Computed values

Q: What does HISS give for LaTi2Ir3 (P4/mmm) (remark: doubtful)?
A: The DOS near E_F (about ±0.2 eV) is 0.107 states/eV per atom.

Task: estimate the DFT (PBEsol) result for HfGaGe (Imma).
Answer: DOS near E_F (about ±0.2 eV) 0.572 states/eV per atom, unscreened plasma energy averaged over polarisation directions 5.109 eV and orientation-averaged ρλ product 10.27 10⁻¹⁶ Ω m²

Q: What does HSE12 give for TiAgIn (C2/m)?
A: The DOS near E_F (about ±0.2 eV) is 0.309 states/eV per atom, the spin polarization near the Fermi level is 16.05 % and the maximum local spin moment is 1.151 μ_B.

Task: estimate the revTPSS result for TiTa2W (P4/mmm).
Answer: DOS near E_F (about ±0.2 eV) 1.387 states/eV per atom and mean Fermi velocity ⟨v_F⟩ 4.096 10⁵ m/s

Q: What does r2SCAN meta-GGA give for WAs2 (C2/m)?
A: The DOS near E_F (about ±0.2 eV) is 0.360 states/eV per atom.

Q: What does DFT (PBEsol) give for SrAg2Ge2 (I4/mmm) (constrained to the SrNi2Ge2 lattice)?
A: The DOS near E_F (about ±0.2 eV) is 0.250 states/eV per atom, the unscreened plasma energy averaged over polarisation directions is 5.773 eV, the bare in-plane plasma frequency ω_p,ab is 5.468 eV, the c-axis Drude plasma frequency is 6.340 eV, the orientation-averaged ρλ product is 14.33 10⁻¹⁶ Ω m² and the basal-plane ρλ is 15.89 10⁻¹⁶ Ω m².

Task: estimate the r²SCAN+rVV10 result for Hf2CoN (Cmcm).
Answer: DOS near E_F (about ±0.2 eV) 0.609 states/eV per atom

Task: estimate the WC result for Ag2Al (I4/mmm).
Answer: DOS near E_F (about ±0.2 eV) 0.225 states/eV per atom and mean Fermi velocity ⟨v_F⟩ 11.82 10⁵ m/s

Task: estimate the AM05 result for MoIr (P4/mmm) (constrained to the VIr lattice).
Answer: DOS near E_F (about ±0.2 eV) 0.439 states/eV per atom and mean Fermi velocity ⟨v_F⟩ 8.123 10⁵ m/s

Q: What does DFT (PBEsol) give for a (010) slab of Ca3Ni2Sn4 (C2/m) (4.6 Å thick film)?
A: The DOS near E_F (about ±0.2 eV) is 0.707 states/eV per atom.

Q: What does r²SCAN+SOC give for SrLaN4 (C2)?
A: The DOS near E_F (about ±0.2 eV) is 0.502 states/eV per atom.

Q: What does optB86b-vdW give for Ag2Pd3Zn (P4/mmm)?
A: The DOS near E_F (about ±0.2 eV) is 0.323 states/eV per atom.

Task: estimate the r2SCAN meta-GGA result for FeMnO3 (R-3).
Answer: DOS near E_F (about ±0.2 eV) 0.345 states/eV per atom, spin polarization near the Fermi level -100 % and maximum local spin moment 3.757 μ_B

Q: What does r2SCAN meta-GGA give for In4AlAs2Bi3 (Imm2)?
A: The DOS near E_F (about ±0.2 eV) is 0.036 states/eV per atom.

Q: What does DFT (PBEsol) give for Mo2FeB2 (P4/mbm) ((110) biaxial strain, ε = +2.4%)?
A: The DOS near E_F (about ±0.2 eV) is 0.559 states/eV per atom, the spin polarization near the Fermi level is -33.72 %, the maximum local spin moment is 1.657 μ_B, the total energy per atom referenced to zero strain is 21.21 meV atom⁻¹ and the mean in-plane stress σ_∥ (positive = tensile) is 13.37 GPa.

Q: What does r²SCAN+D3(BJ) give for Ca2AlC4 (I4/mmm)?
A: The DOS near E_F (about ±0.2 eV) is 0.514 states/eV per atom.

Task: estimate the r2SCAN meta-GGA result for Ti2Pt2NiCuAl2 (P-4m2) (pressurized to 10 GPa).
Answer: DOS near E_F (about ±0.2 eV) 0.570 states/eV per atom

Q: What does r2SCAN meta-GGA give for ordered Hf0.5Zr0.5 (P-6m2) ((0001) biaxial strain, ε = +1%)?
A: The DOS near E_F (about ±0.2 eV) is 0.764 states/eV per atom, the mean Fermi velocity ⟨v_F⟩ is 3.804 10⁵ m/s, the total energy per atom referenced to zero strain is 2.667 meV atom⁻¹ and the mean in-plane stress σ_∥ (positive = tensile) is 1.967 GPa.

Q: What does DFT (PBEsol) give for EuNi2Ga (P63/mmc)?
A: The DOS near E_F (about ±0.2 eV) is 1.959 states/eV per atom, the spin polarization near the Fermi level is 71.25 %, the G_Hill is 36.89 GPa, the aggregate Young's modulus Y (VRH) is 94.77 GPa, the elastic stiffness constant C11 is 178.6 GPa and the elastic stiffness constant C12 is 75.38 GPa.

Task: estimate the DFT (PBEsol) result for SrNiO3 (Pm-3m).
Answer: DOS near E_F (about ±0.2 eV) 1.112 states/eV per atom and spin polarization near the Fermi level -80.45 %

Q: What does DFT (PBEsol) give for Nb2SiP (P4mm)?
A: The DOS near E_F (about ±0.2 eV) is 0.494 states/eV per atom, the mean Fermi velocity ⟨v_F⟩ is 4.315 10⁵ m/s, the G_Hill is 90.63 GPa, the aggregate Young's modulus Y (VRH) is 229.4 GPa, the elastic stiffness constant C11 is 253.5 GPa and the elastic stiffness constant C12 is 93.87 GPa.

Task: estimate the HSE06 hybrid DFT result for ErPtBi (F-43m) ((001) biaxial strain, ε = +1%).
Answer: DOS near E_F (about ±0.2 eV) 0.031 states/eV per atom, spin polarization near the Fermi level -7.32 % and maximum local spin moment 3.022 μ_B

Q: What does DFT (PBEsol) give for the (110) surface of Ag2Cu7 (I4/mmm) (7.7 Å film)?
A: The DOS near E_F (about ±0.2 eV) is 0.311 states/eV per atom.

Task: estimate the HSE06 hybrid DFT result for a (010) slab of CaRhZn (Pnma) (4.4 Å thick film).
Answer: DOS near E_F (about ±0.2 eV) 0.322 states/eV per atom